{"compound": "Ag2SnTe2S", "space_group": "Cmc21", "method": "r2SCAN + SOC", "remark": "The undoped crystal's own electrons and holes change the coefficient by 10 μV/K or more up to 10¹⁹ per cm³ at 300 K, up to 10²⁰ at 600 K and up to 10²⁰ at 900 K, and the second set's often at heavier doping and lower temperature too. Those values, of which some even have their sign reversed, hang on the gap, and on giving electrons and holes the same relaxation time. r2SCAN usually makes a gap too narrow. HSE06 gives these bands a gap of 0.52 eV", "undoped Seebeck coefficient (300 K) [μV/K]": -196, "undoped Seebeck coefficient (600 K) [μV/K]": -113, "undoped Seebeck coefficient (900 K) [μV/K]": -87}
{"compound": "γ-GeSe", "method": "r2SCAN + SOC", "remark": "The undoped crystal's own electrons and holes change the coefficient by 10 μV/K or more up to 10¹⁹ per cm³ at 300 K, up to 10²⁰ at 600 K and up to 10²⁰ at 900 K, and the second set's often at heavier doping and lower temperature too. Those values, of which some even have their sign reversed, hang on the gap, and on giving electrons and holes the same relaxation time. r2SCAN usually makes a gap too narrow. HSE06 gives these bands a gap of 0.21 eV", "undoped Seebeck coefficient (300 K) [μV/K]": -126, "undoped Seebeck coefficient (600 K) [μV/K]": -98, "undoped Seebeck coefficient (900 K) [μV/K]": -86}
{"compound": "Ta2PtSe7", "space_group": "C2/m", "method": "r2SCAN + SOC", "remark": "The undoped crystal's own electrons and holes change the coefficient by 10 μV/K or more up to 10²⁰ per cm³ at 300 K, up to 10²¹ at 600 K and up to 10²¹ at 900 K, and the second set's often at heavier doping and lower temperature too. Those values, of which some even have their sign reversed, hang on the overlap, and on giving electrons and holes the same relaxation time. r2SCAN can close a real gap. HSE06 gives these bands no gap", "undoped Seebeck coefficient (third, 300 K) [μV/K]": 1, "undoped Seebeck coefficient (third, 600 K) [μV/K]": 11, "undoped Seebeck coefficient (third, 900 K) [μV/K]": 41}
{"compound": "Ag6SiO4(SeO4)", "space_group": "I4_1/amd", "method": "r2SCAN + SOC", "remark": "The undoped crystal's own electrons and holes change the coefficient by 10 μV/K or more up to 10²⁰ per cm³ at 300 K, up to 10²⁰ at 600 K and up to 10²¹ at 900 K, and the second set's often at heavier doping and lower temperature too. Those values, of which some even have their sign reversed, hang on the gap, and on giving electrons and holes the same relaxation time. r2SCAN can close a real gap. HSE06 gives these bands a gap of 0.81 eV", "undoped Seebeck coefficient (a, 300 K) [μV/K]": -33, "undoped Seebeck coefficient (a, 600 K) [μV/K]": -45, "undoped Seebeck coefficient (a, 900 K) [μV/K]": -68, "undoped Seebeck coefficient (c, 300 K) [μV/K]": -78, "undoped Seebeck coefficient (c, 600 K) [μV/K]": -82, "undoped Seebeck coefficient (c, 900 K) [μV/K]": -101}
{"compound": "CaCdPb", "space_group": "P-62m", "method": "HSE06 + SOC", "undoped Seebeck coefficient (a, 300 K) [μV/K]": -32, "undoped Seebeck coefficient (a, 600 K) [μV/K]": -53, "undoped Seebeck coefficient (a, 900 K) [μV/K]": -62, "undoped Seebeck coefficient (c, 300 K) [μV/K]": -22, "undoped Seebeck coefficient (c, 600 K) [μV/K]": -38, "undoped Seebeck coefficient (c, 900 K) [μV/K]": -48}
{"compound": "RhSi3P3", "space_group": "P21", "method": "r2SCAN + SOC", "undoped Seebeck coefficient (900 K) [μV/K]": -99}
{"compound": "Ag2CdSnTe3S", "space_group": "Cm", "method": "r2SCAN + SOC", "remark": "The undoped crystal's own electrons and holes change the coefficient by 10 μV/K or more up to 10¹⁸ per cm³ at 300 K, up to 10¹⁹ at 600 K and up to 10²⁰ at 900 K, and the second set's often at heavier doping and lower temperature too. Those values, of which some even have their sign reversed, hang on the gap, and on giving electrons and holes the same relaxation time. r2SCAN usually makes a gap too narrow. HSE06 gives these bands a gap of 0.57 eV", "undoped Seebeck coefficient (300 K) [μV/K]": -164, "undoped Seebeck coefficient (600 K) [μV/K]": -108, "undoped Seebeck coefficient (900 K) [μV/K]": -85}
{"compound": "Lu3TlC", "space_group": "Pm-3m", "method": "HSE06 + SOC", "undoped Seebeck coefficient (300 K) [μV/K]": -59, "undoped Seebeck coefficient (600 K) [μV/K]": -54, "undoped Seebeck coefficient (900 K) [μV/K]": -39}
{"compound": "Sc3OsC4", "space_group": "C2/m", "method": "r2SCAN + SOC", "remark": "The undoped crystal's own electrons and holes change the coefficient by 10 μV/K or more up to 10²¹ per cm³ at 300 K, up to 10²¹ at 600 K and up to 10²¹ at 900 K, and the second set's often at heavier doping and lower temperature too. Those values hang on the overlap, and on giving electrons and holes the same relaxation time. r2SCAN can close a real gap. HSE06 gives these bands no gap", "undoped Seebeck coefficient (best conducting, 300 K) [μV/K]": 16, "undoped Seebeck coefficient (best conducting, 600 K) [μV/K]": 26, "undoped Seebeck coefficient (best conducting, 900 K) [μV/K]": 29, "undoped Seebeck coefficient (second, 300 K) [μV/K]": 2, "undoped Seebeck coefficient (second, 600 K) [μV/K]": 1, "undoped Seebeck coefficient (second, 900 K) [μV/K]": -5}
{"compound": "Rb2PtTe2", "space_group": "Immm", "method": "r2SCAN + SOC", "remark": "The undoped crystal's own electrons and holes change the coefficient by 10 μV/K or more up to 10¹⁹ per cm³ at 900 K, and the second set's often at heavier doping and lower temperature too. Those values hang on the gap, and on giving electrons and holes the same relaxation time. r2SCAN usually makes a gap too narrow. HSE06 gives these bands a gap of 1.57 eV", "undoped Seebeck coefficient (600 K) [μV/K]": -543, "undoped Seebeck coefficient (900 K) [μV/K]": -388}
{"compound": "LiNiH3", "space_group": "Pm-3m", "method": "HSE06 + SOC", "undoped Seebeck coefficient (300 K) [μV/K]": -4, "undoped Seebeck coefficient (600 K) [μV/K]": -3, "undoped Seebeck coefficient (900 K) [μV/K]": -4}
{"compound": "Ag5BiSe4", "space_group": "Immm", "method": "HSE06 + SOC", "undoped Seebeck coefficient (a, 300 K) [μV/K]": 22, "undoped Seebeck coefficient (a, 600 K) [μV/K]": 25, "undoped Seebeck coefficient (a, 900 K) [μV/K]": 20, "undoped Seebeck coefficient (b, 300 K) [μV/K]": 125, "undoped Seebeck coefficient (b, 600 K) [μV/K]": 59, "undoped Seebeck coefficient (b, 900 K) [μV/K]": 34}
{"compound": "TiMo2Se4S2", "space_group": "P3m1", "method": "HSE06 + SOC", "undoped Seebeck coefficient (300 K) [μV/K]": -21, "undoped Seebeck coefficient (900 K) [μV/K]": 31}
{"compound": "Cu2HfTe3", "space_group": "C2/m", "method": "r2SCAN + SOC", "remark": "The undoped crystal's own electrons and holes change the coefficient by 10 μV/K or more up to 10¹⁹ per cm³ at 300 K, up to 10¹⁹ at 600 K and up to 10²⁰ at 900 K, and the second set's often at heavier doping and lower temperature too. Those values, of which some even have their sign reversed, hang on the gap, and on giving electrons and holes the same relaxation time. r2SCAN usually makes a gap too narrow. HSE06 gives these bands a gap of 0.41 eV", "undoped Seebeck coefficient (best conducting, 300 K) [μV/K]": 49, "undoped Seebeck coefficient (best conducting, 900 K) [μV/K]": -30, "undoped Seebeck coefficient (second, 300 K) [μV/K]": 150, "undoped Seebeck coefficient (second, 600 K) [μV/K]": 9}
{"compound": "SrLa4ON4", "space_group": "I4/m", "method": "r2SCAN + SOC", "remark": "The undoped crystal's own electrons and holes change the coefficient by 10 μV/K or more up to 10¹⁸ per cm³ at 600 K and up to 10¹⁹ at 900 K, and the second set's often at heavier doping and lower temperature too. Those values, of which some even have their sign reversed, hang on the gap, and on giving electrons and holes the same relaxation time. r2SCAN usually makes a gap too narrow. HSE06 gives these bands a gap of 1.31 eV", "undoped Seebeck coefficient (a, 600 K) [μV/K]": -658, "undoped Seebeck coefficient (a, 900 K) [μV/K]": -477, "undoped Seebeck coefficient (c, 600 K) [μV/K]": 78, "undoped Seebeck coefficient (c, 900 K) [μV/K]": 41}
{"compound": "Ga8BiAs7", "space_group": "F-43m", "method": "r2SCAN + SOC", "remark": "The undoped crystal's own electrons and holes change the coefficient by 10 μV/K or more up to 10¹⁹ per cm³ at 300 K, up to 10¹⁹ at 600 K and up to 10²⁰ at 900 K, and the second set's often at heavier doping and lower temperature too. Those values, of which some even have their sign reversed, hang on the gap, and on giving electrons and holes the same relaxation time. r2SCAN can close a real gap", "undoped Seebeck coefficient (300 K) [μV/K]": -63, "undoped Seebeck coefficient (600 K) [μV/K]": -60, "undoped Seebeck coefficient (900 K) [μV/K]": -60}